Calculated properties

crystal & symmetry & case & theory & result & measured \\
\hline
Y2ZnAs2Se & R3m & - & PET-MAD, harmonic, at constant volume, on a structure that the potential relaxed and DFT didn't & harmonic phonon heat capacity at 298 K calculated with a machine-learned potential 143.4 J/(mol K) & - \\
Ta₃MoSeS₇ & R3m, #160 & - & r²SCAN+rVV10 & distance to the convex hull 6 meV/atom; cohesive energy of the solid 5.72 eV atom⁻¹; N(E_F) 0.47 per eV per atom; bare electronic specific heat coefficient γ 13.3 mJ/(mol K²); ρ_calc 6.69 g/cc; formation enthalpy with spin-orbit coupling -1.116 eV atom⁻¹ & - \\
ordered AlSb₀.₇₅As₀.₂₅ & P-43m, #215 & - & r²SCAN+rVV10 & volume V at T = 300 K 27.64 Å^3/atom; ρ(300 K) 4.12 g/cc; B_static 61 GPa; bulk modulus at 0 K 60 GPa; bulk modulus at 300 K 60 GPa; heat capacity C_p at 300 K 45.2 J/(mol K) & - \\
BaFe₂PAs & I4mm, #107 & - & PBEsol+DMFT & Sommerfeld constant 9.645 mJ/(mol K²) & - \\
TaOBr₂Cl & C2/m, #12 & - & r²SCAN+rVV10 & lattice vibrational entropy at 50 K 30.0 J/(mol K); lattice vibrational entropy at 100 K 71.5 J/(mol K); lattice vibrational entropy at 200 K 133.5 J/(mol K); lattice vibrational entropy at 298 K 176.5 J/(mol K); lattice vibrational entropy at 600 K 258.5 J/(mol K); lattice vibrational entropy at 1000 K 321.0 J/(mol K) & - \\
LaPd₄Sn₆ & - & (001)-oriented slab, thickness: approx. 10 Å, indexing: ordered cell, substitution: In for outermost Sn & PBEsol+DMFT & Sommerfeld constant 12.58 mJ/(mol K²) & - \\
Ti₂Se & P6₃/mmc, #194 & - & PBEsol+DMFT & Sommerfeld constant 5.214 mJ/(mol K²) & - \\
Cs₂SeCl₆ (cesium hexachloroselenate) & Fm-3m, #225 & - & r²SCAN+rVV10 & lattice vibrational entropy at 50 K 64.8 J/(mol K); lattice vibrational entropy at 100 K 155.7 J/(mol K); lattice vibrational entropy at 200 K 284.4 J/(mol K); lattice vibrational entropy at 298 K 368.1 J/(mol K); lattice vibrational entropy at 600 K 522.0 J/(mol K); lattice vibrational entropy at 1000 K 635.4 J/(mol K) & - \\
MgSnTe₂ & R-3m, #166 & - & a learned potential, harmonic, on a structure that the potential relaxed and DFT didn't & edge ratio ν_high/ν_low of the lowest-lying vibrational band gap predicted by an ML potential (1 for a gapless spectrum) 1; ZPE (MLIP) 19.3 meV/atom; S_vib (298 K, MLIP) 181.6 J/(mol K) & - \\
Ca₂Pd₂Al & Fdd2, #43 & - & DFT (r2SCAN) & distance to the convex hull 15 meV/atom; cohesive energy of the solid 3.96 eV atom⁻¹; N(E_F) 0.45 per eV per atom; bare electronic specific heat coefficient γ 5.30 mJ/(mol K²); ρ_calc 4.84 g/cc & - \\
L10 NiCu & P4/mmm & - & DFT (r2SCAN) & heat capacity C_p at 300 K 49.0 J/(mol K); specific heat (300 K) 0.401 J g⁻¹ K⁻¹; molar electronic heat capacity C_e 1.6 J/(mol K) & Cu0.5Ni0.5 (alloy, Fm-3m): heat capacity 24 J/(mol K) (nominal 50/50 alloy) \\
Ca₂FeMo₃O₁₂ & C2/c, #15 & - & harmonic phonons (r²SCAN+U, with PBEsol+U's Born charges) & vibrational contribution to the entropy at T = 298 K from r2SCAN with a Hubbard U correction 371 J/(mol K); C_V at 298 K (harmonic, r²SCAN+U) 337 J/(mol K); r2SCAN+U frequency of the lowest cell-doubling zone-boundary phonon (imaginary modes listed as negative) 17 cm^-1; high-to-low edge ratio of the lowest vibrational band gap in r2SCAN with a Hubbard U correction (1 if no gap exists) 1.58; ω_max(Γ) (r2SCAN+U, no LO-TO splitting) 905 cm^-1; largest imaginary phonon frequency (r2SCAN+U, reported as negative, 0 if none) 0 cm^-1 & - \\